DFT results

Crystal	Space group	Theory	r2SCAN London penetration depth λ_L in the clean limit, including any SOC correction [nm]	Coherence length ξ of the defect-free superconductor from r2SCAN, with any correction for spin-orbit interaction [nm]	λ⟨ω²⟩ (r2SCAN, with any SOC correction) [meV²]	Logarithmic average phonon frequency ω_log in r2SCAN, including any spin-orbit correction [meV]
Zr2AlN	P63/mmc	r²SCAN	57	1817	367	24.4